Crystal  Symmetry  Method  Result  experiment
Au2Ge2LaY  P3m1, #156  r²SCAN  energy above hull 0.0 meV/atom; cohesive energy 4.73 eV/atom; states at Fermi level 0.16 per eV per atom; unenhanced Sommerfeld coefficient 2.28 mJ/(mol K²); density 9.48 g/cm³; formation energy with spin-orbit coupling -0.974 eV/atom  -
Sr2IrO4  I4/mmm  r²SCAN  energy above hull 26 meV/atom; cohesive energy 5.33 eV/atom; states at Fermi level 0.30 per eV per atom; unenhanced Sommerfeld coefficient 4.97 mJ/(mol K²); density 7.40 g/cm³; formation energy with spin-orbit coupling -2.197 eV/atom  Sr2IrO4 (I41/acd): Sommerfeld coefficient 7 mJ/(mol K²) (single crystal, fit of C(T) over 10-50 K, specific heat)
TaNb4Mo5  P4/mmm  r²SCAN  energy above hull 2 meV/atom; cohesive energy 6.33 eV/atom; states at Fermi level 0.58 per eV per atom; unenhanced Sommerfeld coefficient 13.6 mJ/(mol K²); density 10.3 g/cm³; formation energy with spin-orbit coupling -0.144 eV/atom  -
Ba3Ce2NpN6  C2/m  r²SCAN  energy above hull 17 meV/atom; cohesive energy 5.19 eV/atom; states at Fermi level 0.60 per eV per atom; unenhanced Sommerfeld coefficient 17.0 mJ/(mol K²); density 7.72 g/cm³; formation energy with spin-orbit coupling -1.282 eV/atom  -
NbRhTa2  Fm-3m, #225  r²SCAN  energy above hull 56 meV/atom; cohesive energy 7.24 eV/atom; states at Fermi level 0.49 per eV per atom; unenhanced Sommerfeld coefficient 4.60 mJ/(mol K²); density 13.92 g/cm³; formation energy with spin-orbit coupling -0.300 eV/atom  -
FeGeP6  C2/m, #12  r²SCAN  energy above hull 100 meV/atom; cohesive energy 3.73 eV/atom; states at Fermi level 0.09 per eV per atom; unenhanced Sommerfeld coefficient 1.68 mJ/(mol K²); density 4.07 g/cm³  -
C4Hf3Sc  P2/c, #13  r²SCAN  energy above hull 43 meV/atom; cohesive energy 7.62 eV/atom; states at Fermi level 0.28 per eV per atom; unenhanced Sommerfeld coefficient 5.20 mJ/(mol K²); density 10.41 g/cm³; formation energy with spin-orbit coupling -0.921 eV/atom  -
Au4Sr2Zn5  Fmmm, #69  r²SCAN  energy above hull 28 meV/atom; cohesive energy 2.73 eV/atom; states at Fermi level 0.43 per eV per atom; unenhanced Sommerfeld coefficient 11.1 mJ/(mol K²); density 9.42 g/cm³; formation energy with spin-orbit coupling -0.501 eV/atom  -